Task: estimate the r2SCAN result for GaNiTi [P-62m] (remark: the magnetic order is undecided).
Answer: largest atomic magnetic moment 0.09 μB, saturation magnetization 0.04 T, modulus of the electron spin polarization P(EF) 32 % and min(E_non-FM) − EFM 1 meV per magnetic atom

Task: estimate the r2SCAN+rVV10 result for Rb4HCl2F [P2/m].
Answer: valence-band separation Ev1 − Ev2 1.85 eV

Q: What does r2SCAN give for AlAu [Pnma]?
A: The spectral extent of optical hyperbolicity is 0.00 eV and the average interband contribution to Im(ε) in the 800–2500 nm range is 21.

Q: What does r2SCAN give for Be2RuNi2Tm [Cmmm]?
A: The V/N is 12.5 A^3/atom.

Q: What does r2SCAN give for SnIr3Mg2 [R-3m]?
A: The ħω_p (intraband, unscreened) is 2.99 eV, the smallest eigenvalue of the unscreened plasma frequency tensor is 2.60 eV, the lowest plasmon frequency is 16.25 eV, the localized surface plasmon resonance quality factor −ε1/ε2 at 633 nm is 0.19, the fraction of incident sunlight absorbed by an opaque specimen is 38 % and the visible light transmittance of a 10 nm film is 20 %.

Q: What does r2SCAN+rVV10 shifted to the HSE06 gap give for NH4VO2(SO4)·3H2O [P2_1]?
A: The absorption threshold for vertical transitions at α = 1 μm⁻¹ is 4.76 eV, the calculated energy difference ΔE (absorption onset minus band gap) is 0.08 eV, the absorption threshold for vertical transitions at α = 10 μm⁻¹ is 5.01 eV, the α at 589 nm (direct transitions only) is 0.00 per μm and the theoretical maximum power conversion efficiency of a 0.5 μm thick solar cell from direct absorption is 0.0 %.

Task: estimate the BEEF-vdW result for La incorporated on the Ba sublattice (La_Ba) in Ag2ThBa2Se5 [C2/m] (1 out of 6).
Answer: calculated width of the largest electronic gap close to EF 1.039 eV and calculated energy of the lowest unoccupied state relative to the highest occupied state 0.000 eV

Task: estimate the PBEsol result for Ru7V [Fm-3m].
Answer: E_form 0.01 eV/atom

Task: estimate the PET-MAD-S 1.6 (machine-learned potential) result for AlZn2Zr5 [I4/mmm].
Answer: bulk modulus B0 82 GPa

Task: estimate the HSE06 result for AuNbP2O8 [C2/m].
Answer: calculated smallest direct gap 2.62 eV, calculated Eg (with SOC) 2.25 eV and calculated minimum direct band gap with spin-orbit coupling 2.35 eV

Task: estimate the r2SCAN result for Ti4In3Al [P4/mmm].
Answer: bulk modulus B0 102 GPa

Q: What does r2SCAN give for Rh2ZnIn2 [Immm]?
A: The bulk modulus B0 is 138 GPa.

Q: What does r2SCAN+rVV10 give for a HfSe3/phosphorene heterobilayer?
A: The interlayer binding energy is 17.51 meV/Å², the vdW gap width is 3.53 Å and the dipole-induced potential step at the interface is -0.098 eV.

Q: What does LDA give for W7Mo2 [P-3m1]?
A: The density of states within about 0.2 eV of the Fermi energy is 0.516 states/eV per atom.

Task: estimate the HSE06 result for chalcopyrite-type zinc germanium phosphide.
Answer: calculated band-gap energy 1.89 eV
As measured, it has a band gap of 2.1 eV (chalcopyrite).

Q: What does r2SCAN+rVV10 give for W2Se3S [P-6m2]?
A: The hole eff. mass (ab plane) is 0.76 mₑ and the hole effective mass along the c axis is 1.1 mₑ.

Q: What does r2SCAN give for BaGe7P12 [R-3] (at 600 K)?
A: The a-axis lattice thermal conductivity of a single 100 nm grain is 1.5 W m⁻¹ K⁻¹, the κL along b in a single 100 nm grain is 1.5 W m⁻¹ K⁻¹ and the phonon thermal conductivity in the c direction inside one 100 nm grain is 1.2 W m⁻¹ K⁻¹.

Q: What does r2SCAN+rVV10 give for HfNbTe4 [P-3m1]?
A: The bulk modulus is 27.9 GPa.

Q: What does HSE06 give for chromium phosphate [P-1]?
A: The calculated smallest direct gap is 3.64 eV.

Task: estimate the r2SCAN result for ErNaSe2 [R-3m].
Answer: constant-volume specific heat (Cv, 298 K) 0.277 kJ/(kg K)

Q: What does r2SCAN+rVV10 give for WBi6O12 [R-3]?
A: The F_vib(50 K) is 50 meV per atom, the F_vib(100 K) is 47 meV per atom, the F_vib(200 K) is 32 meV per atom, the F_vib(298 K) is 8 meV per atom, the F_vib(600 K) is -105 meV per atom and the F_vib(1000 K) is -311 meV per atom.

Task: estimate the r2SCAN result for Rh5Sc6Si [Cmmm].
Answer: spectral extent of optical hyperbolicity 0.00 eV and average interband contribution to Im(ε) in the 800–2500 nm range 46

Task: estimate the r2SCAN+rVV10 result for NpAg2BaBr8 [P-1].
Answer: saturation magnetization 0.090 T

Q: What does an optimally tuned hybrid (PBE-based, with a spin-orbit correction) give for SrZrB2O6 [R-3]?
A: The calculated Eg^dir − Eg (optimally tuned hybrid) is 0.00 eV.